Calculated properties

Al3P2As (I-4m2) / GFN1-xTB (tight binding) / unit cell volume (12 atoms) 257.6 Å³